Calculations on LaBiTe3 (space group Cmcm) with MACE-MPA-0 (machine-learned potential) yield a unit cell volume (Z = 4) of 702.0 Å³ and a volume per atom of 35.10 Å³.
Calculations on V2RuCoGe2 (space group Pmn21) with r²SCAN yield a conventional cell volume (12 atoms) of 162.0 Å³ and a volume per atom of 13.50 Å³.
With EAM (force field), we obtain for Co3Fe (space group Pmmn) a unit cell volume (Z = 2) of 89.72 Å³.
Calculations on Be3Al2Si6O18 (space group P6/mcc) with vdW-DF3-opt2 yield a volume of the unit cell of 687.9 Å³ and a number of atoms in the cell of 58.
With HSE06, we obtain for rock-salt SnTe (space group Fm-3m) a volume of the unit cell (8 atoms) of 256.6 Å³.
Calculations on MgSb2Te4 (space group R-3m) with r²SCAN+rVV10 yield a volume of the unit cell (hexagonal axes) of 654.6 Å³ and a number of atoms in the cell of 21.
With LDA, we obtain for Ca2Mg4PBi3 (space group Cm) a volume of the unit cell of 533.2 Å³ and a number of atoms in the cell of 20.
With PBE+U, we obtain for Na6CrO5 (space group Cmcm) a unit cell volume (Z = 4) of 615.8 Å³.
Calculations on Ni11Si5 (space group Pm-3m) with MACE-MPA-0 (machine-learned potential) yield a cell volume V of 173.6 Å³ and a number of formula units Z of 1.
Calculations on WCrB2 (space group Amm2) with r²SCAN yield a volume of the unit cell of 74.78 Å³ and a number of formula units Z of 2.
Calculations on SnI2 (space group P-3m1) with optB86b-vdW yield a volume of the conventional unit cell of 121.6 Å³, a number of atoms in the cell of 3 and a volume per atom of 40.54 Å³.
With PBEsol, we obtain for PtIrSi (space group F-43m) a cell volume (Z = 4) of 199.9 Å³ and a volume per atom of 16.66 Å³.
With r²SCAN, we obtain for Pb2TiSiO6 (space group P4/mmm) a conventional cell volume (10 atoms) of 112.6 Å³.
With PBE, we obtain for Ga3SbAs2 (space group P3m1) a unit cell volume of 155.8 Å³, a number of formula units Z of 1 and a volume per atom of 25.97 Å³.
With r²SCAN, we obtain for LiMgNiBe3 (space group R3m) a unit cell volume (hexagonal axes) of 200.2 Å³ and a number of formula units Z of 3.
Calculations on GaVSe4 (space group C2) with PBEsol yield a unit cell volume of 301.2 Å³ and a number of formula units Z of 2.
With r²SCAN+U, we obtain for NaMnFe2(PO4)3 (space group C2/c) a volume of the unit cell of 880.8 Å³ and a number of formula units Z of 4.
With PET-MAD-S 1.6 (machine-learned potential), we obtain for Sc4AsP2Bi (space group P2/m) a unit-cell volume of 168.6 Å³ and a number of formula units Z of 1.
With SevenNet-l3i5 (machine-learned potential), we obtain for Ca2CuFeO4 (space group P4/mmm) a volume of the unit cell of 99.24 Å³, a number of atoms in the cell of 8 and a volume per atom of 12.40 Å³.
With r²SCAN, we obtain for Sc12RhIn3 (space group P4/mmm) a volume of the conventional unit cell of 357.9 Å³, a number of formula units Z of 1 and a volume per atom of 22.37 Å³.
With r²SCAN+U, we obtain for Ac6NpO12 (space group R-3) a cell volume V (hexagonal axes, 57 atoms) of 1040 Å³.
With PBE, we obtain for hcp Pt (space group P63/mmc) a conventional cell volume (2 atoms) of 31.46 Å³.
Calculations on W3Rh3Pt2 (space group Pmmm) with r²SCAN yield a volume of the unit cell (8 atoms) of 117.7 Å³.
With r²SCAN, we obtain for CaNb2O4 (space group Cmm2) a conventional cell volume (28 atoms) of 352.0 Å³.